PBE0 run on ZrSe3 (space group P2_1/m, no. 11) finished: unit cell volume (8 atoms) = 206.2 Å³
r²SCANh run on CsBeSiH5 (space group C2/m) finished: unit cell volume (Z = 4) = 578.2 Å³
SevenNet-l3i5+D3(BJ) (machine-learned potential) run on TiGe2O6 (space group C2) finished: volume of the conventional unit cell = 272.6 Å³, number of formula units Z = 2
OFR2 run on Al2CuTi (space group P4/mmm, no. 123) finished: volume of the unit cell = 57.17 Å³, number of formula units Z = 1
r2SCAN meta-GGA run on MgLi4F6 (space group C2, no. 5) finished: unit cell volume = 199.1 Å³, number of atoms in the cell = 22
SevenNet-l3i5 (machine-learned potential) run on GaAgCuBO4 (space group I-4, no. 82) finished: conventional cell volume = 173.1 Å³, number of formula units Z = 2
r2SCAN meta-GGA run on Sc2CS (space group P6_3/mmc, no. 194) finished: unit cell volume = 122.8 Å³, number of formula units Z = 2, volume per atom = 15.35 Å³
PET-OMat-S (machine-learned potential) run on TlVNb4 (space group Amm2, no. 38) finished: cell volume = 219.1 Å³, number of atoms in the cell = 12
DFT (PBEsol) run on TaAg3SSe3 (space group R3m, no. 160) finished: unit-cell volume (hexagonal axes) = 669.2 Å³, number of atoms in the cell = 24
PET-MAD-S 1.6 (machine-learned potential) run on KAg3ClF5 (space group Pm) finished: unit cell volume = 180.2 Å³, number of formula units Z = 1
DFT (PBE) run on GdZn3 (space group Pnma) finished: conventional cell volume = 302.6 Å³, number of formula units Z = 4
DFT-LDA run on Cu2La (space group P6/mmm, no. 191) finished: unit cell volume (3 atoms) = 57.32 Å³, volume per atom = 19.11 Å³
DFT (PBE) run on rock-salt DySe finished: conventional cell volume (8 atoms) = 190.6 Å³, volume per atom = 23.83 Å³
r2SCAN meta-GGA run on Hf6CN (space group P-31c, no. 163) finished: conventional cell volume = 284.0 Å³, number of formula units Z = 2
DFT (PBEsol) run on RbCs2I3 (space group P-3m1, no. 164) finished: conventional cell volume = 320.1 Å³, number of formula units Z = 1
PBE+U run on Ti3ZrS2O6 (space group C2/m, no. 12) finished: cell volume = 321.0 Å³, number of atoms in the cell = 24, volume per atom = 13.37 Å³